titanium tin selenide (TiSnSe<sub>4</sub>) in Cmmm by PBEsol → cell volume V 295.5 Å³, number of formula units Z 2
manganese iron arsenide (MnFeAs<sub>4</sub>) in P2/m by PBEsol → cell volume V 90.07 Å³, number of atoms in the cell 6
sodium lithium chromium fluoride (Na<sub>6</sub>Li<sub>4</sub>Cr<sub>5</sub>F<sub>24</sub>) in I4<sub>1</sub>/a by r²SCAN+U → cell volume V 1753 Å³, number of atoms in the cell 156, volume per atom 11.24 Å³
iron cobalt boride (Fe<sub>11</sub>CoB<sub>4</sub>) in Pm by r2SCAN → cell volume V 158.2 Å³, number of formula units Z 1, volume per atom 9.886 Å³
copper zirconium phosphide (CuZrP<sub>2</sub>) in P4/nmm by MS-B86bl → cell volume V 120.0 Å³, number of formula units Z 2
high quartz (SiO<sub>2</sub>) by SevenNet-0+D3(BJ) (machine-learned potential) → cell volume V (Z = 3) 124.6 Å³, volume per atom 13.84 Å³
Te in C2/m by PBE (remark: doubtful: it relaxed to a cell whose proportions differ from the given one's by over 8%) → cell volume V (6 atoms) 195.7 Å³
intermetallic ZrNb<sub>2</sub>Pt in P4<sub>2</sub>/mmc by PBEsol → cell volume V (Z = 2) 141.6 Å³
titanium tantalum germanide (TiTaGe<sub>2</sub>) in R-3m by PBEsol → cell volume V (hexagonal axes) 205.9 Å³, number of atoms in the cell 12, volume per atom 17.15 Å³
In<sub>4</sub>CuSb<sub>4</sub>S in R3m by r2SCAN → cell volume V (hexagonal axes, 30 atoms) 946.3 Å³
lanthanum iridium tin arsenide (La<sub>2</sub>Ir<sub>4</sub>SnAs<sub>3</sub>) in P-4m2 by r2SCAN → cell volume V 193.6 Å³, number of formula units Z 1
indium gallium aluminum phosphide (In<sub>3</sub>Ga<sub>3</sub>AlP<sub>7</sub>) in R3m by r2SCAN → cell volume V (hexagonal axes, 42 atoms) 949.3 Å³, volume per atom 22.60 Å³